{"compound": "(100) SnCo4S8 surface", "space_group": "F-43m, no. 216", "system": "treated as non-magnetic", "method": "DFT (r2SCAN)", "surface energy [J/m2]": 0.36}
{"compound": "ZrNi2K2S4", "space_group": "P-1, no. 2", "method": "hybrid DFT (HSE06)", "sizes of the largest moments within atomic spheres (Ni) [μB]": 0.94}
{"compound": "Ta3In2Cl9", "space_group": "C2/m, no. 12", "method": "r²SCAN+rVV10", "shear modulus [GPa]": 7.6, "Young's modulus [GPa]": 20.3, "Poisson ratio": 0.34, "density [g/cm³]": 5.24, "hydrostatic bulk modulus [GPa]": 20.6, "universal anisotropy index": 3.4}
{"compound": "C12H24CdN10O10", "space_group": "P-1, no. 2", "method": "r²SCAN+rVV10 shifted to the HSE06 gap", "onset of direct absorption at 1 per μm [eV]": 4.52, "computed onset above band gap [eV]": 0.00, "onset of direct absorption at 10 per μm [eV]": 4.52, "direct absorption at 589 nm [per μm]": 0.00, "efficiency of an ideal solar cell 0.5 μm thick by direct absorption [%]": 0.0}
{"compound": "SnBa3P3", "space_group": "P21/c, no. 14", "system": "self-trapped hole (STH)", "method": "r²SCAN+rVV10", "remark": "no self-trapped carrier was found", "trapping energy [eV]": 0.00}
{"compound": "Hf2As", "space_group": "I4/mmm, no. 139", "method": "r²SCAN+SOC", "formation energy [eV/atom]": -0.62}
{"compound": "SbAs3Te6", "space_group": "P21/m, no. 11", "method": "r²SCAN+rVV10", "energy above hull [meV/atom]": 31, "cohesive energy [eV/atom]": 2.71, "density [g/cm³]": 5.90, "formation energy with spin-orbit coupling [eV/atom]": -0.002}
{"compound": "SrRh2Se4O12", "space_group": "P2/m, no. 10", "system": "hole carriers", "method": "HSE06 + SOC", "Seebeck coefficient at 900 K (doping 1e+18 per cm³) [μV/K]": 774, "Seebeck coefficient at 900 K (doping 1e+19 per cm³) [μV/K]": 575, "Seebeck coefficient at 900 K (doping 1e+20 per cm³) [μV/K]": 377, "Seebeck coefficient at 900 K (doping 1e+21 per cm³) [μV/K]": 178}
{"compound": "KMgPaTe3", "space_group": "P21/m", "method": "r²SCAN+rVV10", "cohesive energy [eV/atom]": 3.92, "density [g/cm³]": 5.35}
{"compound": "SnInCa2", "space_group": "P21/m, no. 11", "method": "DFT (r2SCAN)", "bulk modulus [GPa]": 39}
{"compound": "Fe2BiBa3O9", "space_group": "P-3m1, no. 164", "method": "r²SCAN+U", "bulk modulus [GPa]": 143}
{"compound": "Ru4Ta3", "space_group": "Pnma, no. 62", "system": "ruthenium-99 Mössbauer spectra", "method": "DFT (r2SCAN)", "mean isomer shift against Ru metal [mm/s]": -0.07}
{"compound": "TiNi5Sb", "space_group": "P4/mmm", "method": "DFT (PBEsol)", "density of states within about 0.2 eV of the Fermi level [states/eV per atom]": 0.644, "shear modulus (Hill average) [GPa]": 56.58, "Young's modulus (Hill average) [GPa]": 152.9, "elastic constant C11 [GPa]": 211.6, "elastic constant C12 [GPa]": 151.7, "elastic constant C13 [GPa]": 140.8}
{"compound": "C7H11NNiO8", "space_group": "P-1, no. 2", "method": "r²SCAN+U+rVV10", "other spins edge below the valence band top [eV]": 0.64, "other spins edge above the conduction band bottom [eV]": 0.03}
{"compound": "WMoSe2S2", "space_group": "P-3m1", "system": "at 300 K", "method": "r²SCAN+rVV10", "frequency below which heat is carried (50%) [cm-1]": 86, "frequency below which heat is carried (90%) [cm-1]": 133}
{"compound": "SnPbSe2", "space_group": "Cm, no. 8", "method": "hybrid DFT (HSE06)", "computed band gap [eV]": 0.69}